First-principles data

HSE predicts that Cu2CdSnS2Se2 (Pc) has a cell volume V (16 atoms) of 369.7 Å³ and a volume per atom of 23.11 Å³.
HSE predicts that Ti2NbWCu2 (P4mm) has a cell volume (6 atoms) of 90.52 Å³.
SevenNet-l3i5 (machine-learned potential) gives ζ-Ta4C3 (R-3m) a unit cell volume (hexagonal axes, Z = 3) of 261.2 Å³.
BEEF-vdW predicts that Co2IrNi3Ga2 (P-4m2) has a cell volume (8 atoms) of 98.07 Å³.